First-principles data

Ca₂MgAg₄Al₃ (P-4m2); r2SCAN meta-GGA; energy of formation: -0.23 eV/atom
CaSiTeO₆ (P-6c2); r2SCAN meta-GGA; energy of formation: -2.30 eV/atom
Y₄Ni₂SnGe₄ (C2/m); r2SCAN meta-GGA; energy of formation: -0.84 eV/atom
Ba₂Zn₃ (P-3m1); r2SCAN meta-GGA; energy of formation: -0.18 eV/atom
Fe2PtNiSi4 (Amm2); PET-OMat-S (machine-learned potential); energy of formation: -0.39 eV/atom
Rb₂InH₅ (P4/mmm); HSE06 hybrid DFT; energy of formation: -0.07 eV/atom
Ba₂₄Nb₁₅TeO₆₄ (R3m); r2SCAN meta-GGA; energy of formation: -3.09 eV/atom
RaTl2Po2 (R-3m); HSE06+D3; energy of formation: -0.73 eV/atom
Ba₂CdGa₇ (P-4m2); r2SCAN meta-GGA; energy of formation: -0.48 eV/atom
Tb3Fe5O12 (Ia-3d); HSEsol; energy of formation: -2.59 eV/atom
P2O5 (C2221); r2SCAN meta-GGA; energy of formation: -2.06 eV/atom; vs experiment: P2O5 (phase not stated): formation enthalpy = -1506 kJ/mol (298 K, crystalline)
ordered Hf₀.₂₅Zr₀.₇₅Pd₂ (Immm); OFR2; energy of formation: -0.77 eV/atom
Mn₂Co₂Ir₂GaSi (P-4m2); r2SCAN meta-GGA; energy of formation: -0.50 eV/atom
Li2TaNbRh2In2 (I-42d); HSEsol; energy of formation: -0.52 eV/atom
Cs₃CuHg₂Cl₉ (P-3m1); r2SCAN+rVV10; energy of formation: -1.48 eV/atom
C₁₄H₄Se₁₂ (P2₁); DFT-LDA (remark: doubtful: it includes the strain energy of another functional's geometry); energy of formation: 0.68 eV/atom
Sr₆Bi₃Sb (P2₁/c); r2SCAN+rVV10; energy of formation: -1.06 eV/atom
La₂Cu₂P₃ (C2/m); r2SCAN meta-GGA; energy of formation: -1.10 eV/atom
spinel cobalt(II,III) sulfide, with r2SCAN cell and atomic positions; RPA (remark: from ferromagnetic hcp Co); energy of formation: -0.47 eV/atom; vs experiment: formation enthalpy = -359.2 kJ/mol (298 K)
ordered Ge₀.₅Sn₀.₅MoC (I-4m2); r2SCAN meta-GGA (remark: doubtful: it includes the strain energy of another functional's geometry); energy of formation: 0.82 eV/atom
ordered CsK₀.₅Rb₀.₅Se₀.₅S₀.₅ (I2₁2₁2₁); GGA-PBEsol; energy of formation: -1.06 eV/atom
Rb₂ThPbSeS₃ (Pm); HSE06 hybrid DFT; energy of formation: -1.51 eV/atom
Pd₆Ga (R-3m); r2SCAN meta-GGA; energy of formation: -0.23 eV/atom
Cs₃Be₂Cl₈ (R-3m); r2SCAN+rVV10; energy of formation: -1.90 eV/atom
ordered Rb₀.₅Na₀.₅LiS (P4mm); DFT-LDA; energy of formation: -1.43 eV/atom
Cs₄AtBr₃ (Cmmm); r2SCAN+rVV10; energy of formation: -1.90 eV/atom
K3CrS4 (Fmm2); r2SCAN+rVV10; energy of formation: -1.11 eV/atom
Zn₇Ga₃ (P-1); r2SCAN meta-GGA; energy of formation: 0.06 eV/atom
La₄Ir₃Ga₁₆ (P4/mmm); r2SCAN meta-GGA; energy of formation: -0.67 eV/atom
AuAlTe₂ (I-42d); AM05; energy of formation: -0.23 eV/atom
CoZn (Pmma); r2SCAN meta-GGA; energy of formation: 0.03 eV/atom
SnW3S3Se5 (P3m1); MACE-MPA-0 (machine-learned potential) (remark: doubtful: it includes the strain energy of another functional's geometry); energy of formation: -0.42 eV/atom